Computed values

When Mo2AlB2 (space group P4/mbm) is calculated with DFT (r2SCAN), the net spin moment is 0.00 μ_B/atom.